CaB$_2$C$_2$ (No. 140) by r²SCAN+rVV10, harmonic → ratio of the lowest phonon gap's upper edge to its lower (1 if there is no gap) by r2SCAN 1.03, zero-point energy by r2SCAN 115.0 meV per atom, vibrational entropy at 298 K by r2SCAN 54.5 J/(mol K)
K8Ba3PbIr4O16 (Fmm2) by harmonic phonons (r²SCAN, with PBEsol+U's Born charges) → ratio of the lowest phonon gap's upper edge to its lower (1 if there is no gap) by r2SCAN 1.03, zero-point energy by r2SCAN 46.4 meV per atom, vibrational entropy at 298 K by r2SCAN 979 J/(mol K), harmonic heat capacity at 298 K by r2SCAN 682 J/(mol K)
Ac$_2$O$_3$ (No. 12) by r²SCAN, harmonic → ratio of the lowest phonon gap's upper edge to its lower (1 if there is no gap) by r2SCAN 1.02, zero-point energy by r2SCAN 43.1 meV per atom, vibrational entropy at 298 K by r2SCAN 147.0 J/(mol K)
Ni$_3$CuO$_4$ (No. 140) by r²SCAN, harmonic → ratio of the lowest phonon gap's upper edge to its lower (1 if there is no gap) by r2SCAN 1.02, zero-point energy by r2SCAN 57.1 meV per atom, vibrational entropy at 298 K by r2SCAN 159.2 J/(mol K), harmonic heat capacity per volume at 298 K by r2SCAN 3.73 MJ/(m³·K)
CdNa$_2$Te$_2$ (No. 72) by r²SCAN+rVV10, harmonic → ratio of the lowest phonon gap's upper edge to its lower (1 if there is no gap) by r2SCAN 1, zero-point energy by r2SCAN 18.9 meV per atom, vibrational entropy at 298 K by r2SCAN 232.5 J/(mol K)
full-Heusler BiAuSr$_2$ by r²SCAN+rVV10, harmonic → ratio of the lowest phonon gap's upper edge to its lower (1 if there is no gap) by r2SCAN 1, zero-point energy by r2SCAN 14.0 meV per atom, vibrational entropy at 298 K by r2SCAN 214.8 J/(mol K)
In$_4$AgBa (No. 63), element: In by r²SCAN, harmonic → ratio of the lowest phonon gap's upper edge to its lower (1 if there is no gap) by r2SCAN 1, zero-point energy by r2SCAN 15.5 meV per atom, vibrational entropy at 298 K by r2SCAN 302.4 J/(mol K), mean frequency of In's vibrations by r2SCAN 80 cm⁻¹, mean force constant of In by r2SCAN 51 N/m
HfAgCsSe$_2$S (No. 11) by r²SCAN+rVV10, harmonic → ratio of the lowest phonon gap's upper edge to its lower (1 if there is no gap) by r2SCAN 1.07, zero-point energy by r2SCAN 24.9 meV per atom, vibrational entropy at 298 K by r2SCAN 245.4 J/(mol K)
MgBe2Se3 (Cmc21) by r²SCAN, harmonic → ratio of the lowest phonon gap's upper edge to its lower (1 if there is no gap) by r2SCAN 1.26, zero-point energy by r2SCAN 50.4 meV per atom, vibrational entropy at 298 K by r2SCAN 152.4 J/(mol K)
Tm2TeO6 (P42/mnm) by r²SCAN, harmonic → ratio of the lowest phonon gap's upper edge to its lower (1 if there is no gap) by r2SCAN 1.05, zero-point energy by r2SCAN 67.0 meV per atom, vibrational entropy at 298 K by r2SCAN 180.9 J/(mol K)
Li2MgHfO4 (P-4m2) by r²SCAN, harmonic → ratio of the lowest phonon gap's upper edge to its lower (1 if there is no gap) by r2SCAN 1.13, zero-point energy by r2SCAN 68.0 meV per atom, vibrational entropy at 298 K by r2SCAN 136.0 J/(mol K)
Sr2ScNbO6 (P21/c) by r²SCAN, harmonic → ratio of the lowest phonon gap's upper edge to its lower (1 if there is no gap) by r2SCAN 1.08, zero-point energy by r2SCAN 58.5 meV per atom, vibrational entropy at 298 K by r2SCAN 222 J/(mol K)
Al$_2$MnPu (No. 63) by r²SCAN, harmonic → ratio of the lowest phonon gap's upper edge to its lower (1 if there is no gap) by r2SCAN 1.1, zero-point energy by r2SCAN 36.1 meV per atom, vibrational entropy at 298 K by r2SCAN 124.8 J/(mol K)
VLiO$_3$ (No. 161) by r²SCAN, harmonic → ratio of the lowest phonon gap's upper edge to its lower (1 if there is no gap) by r2SCAN 1.28, zero-point energy by r2SCAN 76.6 meV per atom, vibrational entropy at 298 K by r2SCAN 77.5 J/(mol K)
PtNi$_2$V$_2$ (No. 71) by r²SCAN, harmonic → ratio of the lowest phonon gap's upper edge to its lower (1 if there is no gap) by r2SCAN 1, zero-point energy by r2SCAN 34.9 meV per atom, vibrational entropy at 298 K by r2SCAN 150.5 J/(mol K)
rock salt PbSe, element: Pb by r²SCAN+rVV10, harmonic → ratio of the lowest phonon gap's upper edge to its lower (1 if there is no gap) by r2SCAN 1, zero-point energy by r2SCAN 15.3 meV per atom, vibrational entropy at 298 K by r2SCAN 101.6 J/(mol K), mean frequency of Pb's vibrations by r2SCAN 58 cm⁻¹, mean force constant of Pb by r2SCAN 47 N/m, root-mean-square displacement of Pb along one axis at 0 K by r2SCAN 0.0404 Å [measured: standard entropy = 24.5 cal/(mol K) (NaCl type, 298 K)]